Simulation summary

TlPuGeS4 (space group P-1) was studied in r2SCAN+rVV10, where its other spins edge below the valence band top equals 0.96 eV and its other spins edge above the conduction band bottom equals 0.71 eV.
Within r2SCAN meta-GGA, the ruthenium iridium fluoride RuIrF$_6$ (space group R$\bar{3}$) is found to have an other spins edge below the valence band top of 0.25 eV and an other spins edge above the conduction band bottom of 0.94 eV.
Within r2SCAN+rVV10, C$_{12}$H$_{36}$Cl$_2$P$_4$W (space group I$\bar{4}$2m) is found to have an other spins edge below the valence band top of 0.12 eV and an other spins edge above the conduction band bottom of 1.32 eV.
Within r2SCAN+U+rVV10, the tin vanadium iodide Sn$_2$VI$_6$ (space group C2/m) is found to have an other spins edge below the valence band top of 0.23 eV and an other spins edge above the conduction band bottom of 0.02 eV.
Within r2SCAN+U, the sodium barium nickel oxide NaBa$_2$Ni$_3$O$_6$ (space group C2/m) is found to have an other spins edge below the valence band top of 0.17 eV and an other spins edge above the conduction band bottom of 0.78 eV.
Within r2SCAN meta-GGA, CaNbF6 (space group C2) is found to have an other spins edge below the valence band top of 5.50 eV and an other spins edge above the conduction band bottom of 0.45 eV.
C$_{12}$H$_{20}$CuN$_{12}$Na$_2$O$_{18}$ (space group P$\bar{1}$) was studied in r2SCAN+rVV10, where its other spins edge below the valence band top equals 0.83 eV and its other spins edge above the conduction band bottom equals 1.92 eV.
Within r2SCAN+rVV10, I7 Te1 Zr3 (space group P3m1) is found to have an other spins edge below the valence band top of 1.13 eV and an other spins edge above the conduction band bottom of 0.38 eV.
the cesium magnesium manganese chloride CsMgMnCl$_6$ (space group C2) was studied in r2SCAN+U+rVV10, where its other spins edge below the valence band top equals 0.65 eV and its other spins edge above the conduction band bottom equals 2.61 eV.
the cesium protactinium fluoride Cs$_5$PaF$_9$ (space group Cmc2$_1$) was studied in r2SCAN meta-GGA, where its other spins edge below the valence band top equals 4.88 eV and its other spins edge above the conduction band bottom equals 0.48 eV.
the cesium rubidium neptunium fluoride CsRb$_2$NpF$_8$ (space group I$\bar{4}$m2) was studied in r2SCAN+U, where its other spins edge below the valence band top equals 1.03 eV and its other spins edge above the conduction band bottom equals 1.32 eV.
Within r2SCAN+U, Br5 Cs2 I1 U1 (space group I4mm) is found to have an other spins edge below the valence band top of 0.50 eV and an other spins edge above the conduction band bottom of 1.01 eV.
Cl2 Cs1 F6 Re1 (space group P2$_1$/c) was studied in r2SCAN meta-GGA, where its other spins edge below the valence band top equals 1.99 eV and its other spins edge above the conduction band bottom equals 0.76 eV.
Rb4Y3USe8 (space group R-3m) was studied in r2SCAN+rVV10, where its other spins edge below the valence band top equals 2.08 eV and its other spins edge above the conduction band bottom equals 0.12 eV.
Within r2SCAN meta-GGA, NaGdP4O12 (space group P21/c) is found to have an other spins edge below the valence band top of 0.00 eV and an other spins edge above the conduction band bottom of 1.26 eV.
Within r2SCAN+U, Ba3La7Cr7Ti3O30 (space group P1) is found to have an other spins edge below the valence band top of 0.02 eV and an other spins edge above the conduction band bottom of 0.03 eV.
C24H32N2NiO10 (space group P-1) was studied in r2SCAN+rVV10, where its other spins edge below the valence band top equals 0.17 eV and its other spins edge above the conduction band bottom equals 0.02 eV.
Am1 K1 Se4 Si1 (space group P2$_1$) was studied in r2SCAN+rVV10, where its other spins edge below the valence band top equals 0.39 eV and its other spins edge above the conduction band bottom equals 2.46 eV.